Calculated properties

Formula & Symmetry & Theory & Remark & Result \\
\hline
MnSiF$_6$·6H$_2$O & #147 & r2SCAN+U+rVV10 & - & magnetic moment 5.00 μB per formula unit \\
CaSO4 & I41/amd & HSE06 & - & magnetic moment 0.00 μB per formula unit \\
NbCoPb & P-62m & PBEsol & - & magnetic moment 0.40 μB per formula unit \\
Tl$_2$TiO$_3$ & #36 & r2SCAN & - & magnetic moment 0.00 μB/formula unit \\
Ca$_3$NH$_3$ & #221 & r2SCAN & - & net magnetic moment 0.00 μB per formula unit \\
Ta$_4$FeP & #97 & r2SCAN & - & total spin moment 0.00 μB/formula unit \\
FeSn$_2$ & #123 & optB88-vdW & another spin order may be lower & total spin moment per formula unit 1.80 μB \\
V$_2$PdAu$_2$ & #12 & r2SCAN & - & magnetic moment 0.00 μB/formula unit \\
Sc3MnS4 & Pm-3m & HSE06 & another spin order may be lower & net magnetisation 3.50 μB per formula unit \\
LiV3Cu3 & Cmmm & r2SCAN & - & magnetic moment per formula unit 0.00 μB \\
Nd$_2$AlGaO$_6$ & #148 & PW91 & another spin order may be lower & magnetic moment 6.0 μB/formula unit \\
CsZrF$_5$ & #123 & r2SCAN & - & total spin moment per formula unit 0.00 μB \\